DFT results

Compound & Space group & System & Theory & Remark & Result \\
\hline
CsSbPo2 & P21/c & interstitial H & DD-RSH-CAM & - & (+1/-1) charge transition level above the VBM 0.55 eV; (+1/-1) charge transition level below the CBM 0.29 eV \\
MgZnTe₂ & P4̄m2, no. 115 & Zn_Te & HSE06 & - & (+2/+1) charge transition level above the VBM 1.11 eV; (+2/+1) charge transition level below the CBM 1.43 eV; (+1/0) charge transition level above the VBM 1.36 eV; (+1/0) charge transition level below the CBM 1.18 eV; (0/-1) charge transition level above the VBM 1.91 eV; (0/-1) charge transition level below the CBM 0.63 eV \\
Sr₃WO₆ & R3̄, no. 148 & Nd_Sr & r2SCAN with HSE06 band edges & further charges may be stable; 4f levels left out & (+1/0) charge transition level above the VBM 3.75 eV; (+1/0) charge transition level below the CBM 0.99 eV \\
AlN & Fm3̄m, no. 225 & Ni_Al & r2SCAN with HSE06 band edges & - & (+1/0) charge transition level above the VBM 1.33 eV; (+1/0) charge transition level below the CBM 4.73 eV; (0/-1) charge transition level above the VBM 1.54 eV; (0/-1) charge transition level below the CBM 4.52 eV; (-1/-2) charge transition level above the VBM 4.60 eV; (-1/-2) charge transition level below the CBM 1.45 eV \\
amorphous HfO₂ & - & Mn_Hf, mean across sites & HSE06 & this method failed its lab check; a learned potential made the glass & (+1/0) charge transition level above the VBM 1.23 eV; (+1/0) charge transition level below the CBM 4.39 eV; (0/-1) charge transition level above the VBM 1.68 eV; (0/-1) charge transition level below the CBM 3.93 eV; (-1/-2) charge transition level above the VBM 2.83 eV; (-1/-2) charge transition level below the CBM 2.78 eV \\
4H-SiC & P6₃mc, no. 186 & B_C–Ga_Si & r2SCAN & B_C–Ga_Si(+4) can rearrange into a lower defect; B_C–Ga_Si(+4) may not be converged; at or just beyond a band edge in HSE06 & (+4/0) charge transition level above the VBM -0.44 eV \\
Zn₄O(AsO₄)₂ & P2₁/c, no. 14 & Zn_As, Wyck. 4e, frac. coords [0.34, 0.5, 0.73] & HSE06 & - & (-2/-3) charge transition level above the VBM 1.93 eV; (-2/-3) charge transition level below the CBM 1.88 eV \\
GaAl₂Sb₃ & Cc, no. 9 & C_Sb, Wyckoff site 4a, x = 0.12, y = 0.25, z = 0.88 & r2SCAN+rVV10 with HSE06 band edges & - & (0/-1) charge transition level above the VBM 0.03 eV; (0/-1) charge transition level below the CBM 1.56 eV \\